Al4IrRh3 (space group P4/mmm) | r²SCAN | volume of the conventional unit cell 106.0 Å³ | number of atoms in the cell 8 | volume per atom 13.25 Å³
Rb2AgLuF6 (space group I4/m) | r²SCAN | volume of the conventional unit cell 361.6 Å³ | number of formula units Z 2
ZnPdRhSc (space group F-43m) | r²SCAN | volume of the conventional unit cell (16 atoms) 242.2 Å³
WMo3N8 (space group P-6m2) | r²SCAN | volume of the conventional unit cell (12 atoms) 113.5 Å³
Cd2ZnTe3 (space group P3m1) | Stillinger-Weber (force field) | volume of the conventional unit cell (6 atoms) 191.7 Å³
RuScHf (space group Pmmm) | r2SCAN-L | volume of the conventional unit cell (12 atoms) 225.6 Å³
silicon | PBEsol | volume of the conventional unit cell 160.6 Å³ | number of atoms in the cell 8
Ru2Co2Ni (space group P2/m) | HSEsol (remark: doubtful: the cell isn't fully relaxed) | volume of the conventional unit cell (10 atoms) 123.2 Å³
GaIn3La4 (space group Pmm2) | r²SCAN | volume of the conventional unit cell 256.2 Å³ | number of formula units Z 1 | volume per atom 32.02 Å³
HfZr4N5 (space group Immm) | r²SCAN | volume of the conventional unit cell (20 atoms) 239.1 Å³
PtAm (space group Cmcm) | r²SCAN | volume of the conventional unit cell (Z = 4) 188.6 Å³
CaLiCl3 (space group R3c) | r²SCAN | volume of the conventional unit cell (hexagonal axes, Z = 6) 700.5 Å³